Computed values

r²SCAN+rVV10 gives BaBi2Te2O12 (P-3, No. 147) a M_tot of 0.00 μB per formula unit.